Calculated properties

HSEsol gives triclinic PbLa₇GaAl₇O₂₄ (space group P1) a volume of the conventional unit cell of 858.4 Å³ and a number of formula units Z of 2.
r²SCAN predicts that orthorhombic Sc-Pd-In compound ScPd₆In₅ (space group Cmmm) has a volume of the conventional unit cell (24 atoms) of 418.6 Å³ and a volume per atom of 17.44 Å³.
PBE+D3(BJ) predicts that hexagonal AlTaSe₄ (aluminum tantalum selenide) (space group P6̄m2) has a volume of the conventional unit cell (Z = 2) of 250.5 Å³.
r²SCAN+rVV10 predicts that rhombohedral Mg₂ScSbO₆ (space group R3) has a volume of the conventional unit cell (hexagonal axes) of 327.0 Å³ and a number of formula units Z of 3.
LAK predicts that trigonal Ge₇Si₅ (space group P3m1) has a volume of the conventional unit cell (12 atoms) of 269.7 Å³ and a volume per atom of 22.48 Å³.
PBE gives orthorhombic scandium(III) selenide (space group Pnma) a volume of the conventional unit cell (20 atoms) of 428.0 Å³.
PBEsol gives In2AlGaSbAs3 (space group Cm) a volume of the conventional unit cell (16 atoms) of 429.5 Å³.
r²SCAN gives orthorhombic Cs₂NaLaAs₂ (cesium sodium lanthanum arsenide) (space group Ibam) a volume of the conventional unit cell (Z = 4) of 926.4 Å³.